Simulation summary

tetragonal BaIn4Sn2 (P42/mnm) was studied in r2SCAN (remark: metallic, and in good metals electrons carry most of the heat), where its bulk over shear modulus equals 5.92, its longitudinal sound speed equals 2.65 km/s, its transverse sound speed equals 0.98 km/s, its mean sound speed equals 1.12 km/s, its Debye temperature equals 107 K and its minimum lattice thermal conductivity equals 0.26 W/(m K). orthorhombic La6CuAu5 (Immm) was studied in r2SCAN, where its colour CIELAB (L*) equals 84, its colour CIELAB (a*) equals -10, its colour CIELAB (b*) equals 18 and its colour CIELAB (C*) equals 21.